Computed values

r²SCAN+rVV10 run on SrCuIO6 (P312) finished: unit cell volume (9 atoms) = 121.0 Å³
WC run on MgPd3Ag2 (P-3m1, trigonal) finished: cell volume (Z = 1) = 93.99 Å³
DFT (PBEsol) run on Hf2ZrC3 (C2/m, monoclinic) finished: volume of the conventional unit cell = 148.6 Å³, number of formula units Z = 2, volume per atom = 12.38 Å³
DFT (PBEsol) run on Sc3PdGe3 (C2/m, monoclinic) finished: cell volume = 504.0 Å³, number of formula units Z = 4
DFT (PBEsol) run on Cs2PuO2F4 (C2/m) finished: cell volume V (18 atoms) = 355.9 Å³, volume per atom = 19.77 Å³
DFT (PBEsol) run on Ta3Ru (Cmcm, orthorhombic) finished: unit cell volume (Z = 4) = 262.6 Å³
r²SCAN+D3(BJ) run on MoO2 (P-3m1, trigonal) finished: volume of the conventional unit cell = 34.56 Å³, number of atoms in the cell = 3
DFT (r2SCAN) run on Na6AsPS8 (Pm, monoclinic) finished: unit-cell volume (Z = 1) = 419.5 Å³
DFT (r2SCAN) run on NbNiAs (Pnma, orthorhombic) finished: unit cell volume (Z = 4) = 169.6 Å³
DFT (LDA) run on Cs2Sn2O3 (R-3m, rhombohedral) finished: unit-cell volume (hexagonal axes, 21 atoms) = 505.4 Å³
DFT (r2SCAN) run on Ta3Al3C (Fd-3m, cubic) finished: cell volume = 1616 Å³, number of atoms in the cell = 112
DFT (PBE) run on antifluorite Ag2Te finished: unit-cell volume (Z = 4) = 304.7 Å³, volume per atom = 25.39 Å³
DFT (PBE) run on TmLa (P-6m2, hexagonal) finished: unit cell volume (2 atoms) = 72.05 Å³, volume per atom = 36.02 Å³
r²SCAN+D4 run on BaSb (P-62m, hexagonal) finished: volume of the conventional unit cell (Z = 6) = 519.0 Å³
DFT (r2SCAN) run on Mo2SnPbO8 (P2_1, monoclinic) finished: volume of the unit cell = 395.8 Å³, number of atoms in the cell = 24, volume per atom = 16.49 Å³
DFT (PBEsol) run on InAlSe2 (Cc, monoclinic) (remark: doubtful: it relaxed to a cell whose proportions differ from the given one's by over 8%) finished: volume of the unit cell = 413.5 Å³, number of formula units Z = 4, volume per atom = 25.84 Å³
r²SCAN+rVV10 run on NaSn2(AsO4)3 (R-3c, rhombohedral) finished: conventional cell volume (hexagonal axes, 108 atoms) = 1587 Å³
DFT (r2SCAN) run on La8Ag2Au (C2/m, monoclinic) finished: volume of the conventional unit cell (22 atoms) = 701.4 Å³
DFT (PBEsol) run on YPd2B2C (I4/mmm, tetragonal) finished: cell volume V (12 atoms) = 148.8 Å³
DFT (PBEsol) run on TaTe4 (P4/mcc, tetragonal) finished: cell volume (Z = 2) = 286.9 Å³
SevenNet-0 (machine-learned potential) run on LaPt2Al2 (P4/nmm, tetragonal) finished: volume of the conventional unit cell = 197.4 Å³, number of atoms in the cell = 10
r²SCAN+rVV10 run on CsMgSbAs (I4/mmm, tetragonal) finished: conventional cell volume = 536.2 Å³, number of atoms in the cell = 16
optB86b-vdW run on ZrN (P-6m2) finished: unit cell volume (Z = 1) = 24.57 Å³, volume per atom = 12.28 Å³
PET-MAD-S 1.6 (machine-learned potential) run on Cu3PSb (P-6m2) finished: unit cell volume (5 atoms) = 93.46 Å³